monolayer WSSe (Se side down) on Ir(110) by r²SCAN+rVV10 with HSE06 band edges (remark: this method failed a lab check: a barrier's change between two contacts, against spectra) => n-type barrier height 1.037 eV, p-type barrier height 0.893 eV
La₁₀.₈Hf₉.₇Al₈.₉Zr₇.₈O₅₉N₃.₈ glass by r²SCAN+rVV10 (remark: a learned potential made the glass) => gravimetric density 6.346 g/cc, modulus of elasticity 116.447 GPa, average number of nearest neighbors per cation 6.053, average nearest-neighbor bond length 2.196 Å, ΔE_form -3.492 eV atom⁻¹
VIr₃In₂ in P4/mmm by PBEsol+DMFT => maximum dynamically screened moment of a d shell in the paramagnetic state 0.343 μB, largest instantaneous d-shell magnetic moment 1.832 μB, QP mass enhancement 1.181
CrGeS₃ in R3̄ by HSE06 => computed monolayer band gap 2.63 eV
Ta₂O₅ glass, vanadium atom occupying a Ta site, averaged over sites by HSE06 (remark: this method failed its lab check; a learned potential made the glass) => effective correlation energy U for charge state -1 0.81 eV, effective correlation energy U for charge state -2 1.50 eV
Ba₃CaNi in Pm3̄m by r2SCAN => elastic stiffness constant C11 27.0 GPa, elastic stiffness constant C12 9.7 GPa, elastic stiffness constant C44 10.5 GPa
In impurity on a mixed (Ge,Si) site at the interface between NiSi₀.₅Ge₀.₅(010) and Si₀.₅Ge₀.₅(001), 0.81·10¹⁴ at./cm² by r2SCAN (remark: an idealized interface; this method failed its lab check) => bulk-to-interface segregation energy ΔE_seg (Si₀.₅Ge₀.₅ bulk reference) -0.97 eV, bulk-to-interface segregation energy ΔE_seg (NiSi₀.₅Ge₀.₅ bulk reference) -0.15 eV
C in R3̄m, holes in the valence band by r²SCAN with spin–orbit coupling (remark: The undoped crystal's own electrons and holes change the coefficient by 10 μV/K or more up to 10²⁰ per cm³ at 300 K, up to 10²⁰ at 600 K and up to 10²⁰ at 900 K, and the second set's often at heavier doping and lower temperature too. Those values, of which some even have their sign reversed, hang on the overlap, and on giving electrons and holes the same relaxation time. r2SCAN can close a real gap. HSE06 gives these bands no gap) => thermopower at 300 K for a doping level of 1e+18 cm⁻³ -3 μV K⁻¹, thermopower at 300 K for a doping level of 1e+19 cm⁻³ 7 μV K⁻¹, thermopower at 300 K for a doping level of 1e+20 cm⁻³ 58 μV K⁻¹, thermopower at 300 K for a doping level of 1e+21 cm⁻³ 18 μV K⁻¹
NaAlSiSe₄ in I4̄ by r2SCAN => average volume per atom 27.3 Å³ per atom
GdFe3(BO3)4 in R32 by PBE => elastic constant C33 186 GPa, elastic constant C44 39.5 GPa, elastic constant C66 59.6 GPa
Y₂AlSn₂ in Immm by r2SCAN => ρλ along the worst axis 27.1 ×10⁻¹⁶ Ω m²
LaPtSi in I4₁md, (001) in-plane biaxial strain of -1.5% by HSE12 => computed bandgap 0.00 eV; vs measured: unstrained LaPtSi (tI12, I41md): band gap = 0 eV (a metal, no gap)
VPd7 in I4/mmm by r2SCAN => 3d-projected local density of states at the Fermi level per eV per vanadium atom 1.74, 4d-projected local density of states at the Fermi level per eV per palladium atom 0.92
VAuGa in P2₁/m by r2SCAN => absolute local spin moment on V including SOC 1.81 μB
Li₄CrCl₆F in R3m by r²SCAN+U => heat of formation -2.01 eV atom⁻¹
DyMoO₄Cl in C2/m, small hole polaron by r2SCAN => trapping energy E_trap 0.85 eV, height of the level above the top of the valence band 2.21 eV, strain energy of the distorted lattice 1.36 eV
BaCa₄Mg in P4/mmm by r2SCAN => electric field gradient V_zz at Ba -6.76 ×10²¹ V/m², asymmetry parameter of the electric field gradient at Ba 0.00, magnitude of the Ba quadrupole coupling constant 38.6 MHz, maximum barium nuclear quadrupole resonance (NQR) frequency 19.3 MHz
YZrIrO₆ in P3̄1c by r²SCAN shifted to the HSE06 gap => static refractive index n(0) 2.57, clamped-ion dielectric permittivity ε(∞) 6.63, index of refraction at 589 nm 1.95, long-wavelength birefringence 0.534, birefringence (λ = 589 nm) 1.836, energy at which direct absorption first reaches 1 per micrometre 1.59 eV
PtZnGe in Pnma by r2SCAN => B_0 132 GPa
Y₃Zr₂N₄ in P3̄m1 by PET-OMAD-S (machine-learned potential) (remark: without LO-TO splitting) => top zone-centre optical mode 532 1/cm
Y₂MgPdO₆ in P2₁/c, n-type carriers by r²SCAN with spin–orbit coupling => thermopower at 300 K for a doping level of 1e+18 cm⁻³ -705 μV K⁻¹, thermopower at 300 K for a doping level of 1e+19 cm⁻³ -507 μV K⁻¹, thermopower at 300 K for a doping level of 1e+20 cm⁻³ -311 μV K⁻¹, thermopower at 300 K for a doping level of 1e+21 cm⁻³ -131 μV K⁻¹
CaPtGaSn in Cmc21 by r2SCAN => per-atom electron population of the occupied Sn(5s) states 1.4, E_F-referenced center of mass of the occupied Sn 5s partial DOS -7.71 eV, per-atom electron population of the occupied Sn(5p) states 3.0, E_F-referenced center of mass of the occupied Sn 5p partial DOS -3.22 eV
TiTaC2 in R-3m by r2SCAN => unit-cell parameter a 3.117 Å, c-axis length 60.80 Å
LiCu₃ZrSe₄ in P4̄3m by r²SCAN shifted to the HSE06 gap => energy at which direct absorption first reaches 10 per micrometre 3.47 eV, α_dir(589 nm) 0.00 per μm, limiting efficiency of a 0.5-micrometre-thick solar cell based on the direct absorption spectrum 5.2 %
MoPd3 in P63/mmc by HSE06 => heat of formation -0.02 eV atom⁻¹
Li₄MnPu₃Se₈ in R3̄m by r2SCAN => heat of formation -1.57 eV atom⁻¹
CsCdScO3 in Cmcm by r2SCAN => average QTAIM atomic volume of Cs 29.4 Å³, average QTAIM atomic volume of Cd 15.3 Å³, average QTAIM atomic volume of Sc 9.2 Å³, average QTAIM atomic volume of O 14.9 Å³
beta-MoSi2 in P6222 by r2SCAN => heat of formation -0.44 eV atom⁻¹; vs measured: MoSi2 (I4/mmm): formation enthalpy = -131.9 kJ/mol, or -0.4557 eV/atom (298 K)
SrPdSb₃ in Pbcm by r²SCAN+rVV10 => ρλ along the worst axis 126 ×10⁻¹⁶ Ω m²
BeZnSi₂As₄ in I4̄, P_Si, 2d site at (0, 0.5, 0.75) by r²SCAN with HSE06 band edges => unpaired-electron count n_unp at a net charge of +1 0.00, unpaired-electron count n_unp at a net charge of 0 1, unpaired-electron count n_unp at a net charge of -1 0.00
YC in Cmc2₁ by r²SCAN+rVV10 => heat of formation -0.44 eV atom⁻¹
SrCaMn₂O₆ in I4̄2m by HSE06 => clamped-ion dielectric permittivity ε(∞) 7.11, index of refraction 2.67, linear birefringence 0.006, normal-incidence reflectance below the band gap 0.207, electronic polarizability 17.1 Å³ per formula unit